DFT-r2SCAN gives Hf2FeRu (P4/mmm, no. 123) a hull distance of 45 meV per atom, an E_coh of 6.40 eV/atom, a D(EF) of 0.27 per eV per atom, a band-structure Sommerfeld coefficient γ_band of 2.56 mJ/(mol K²), a D_calc of 13.14 g/cm3 and a heat of formation with spin-orbit effects included of -0.494 eV/atom.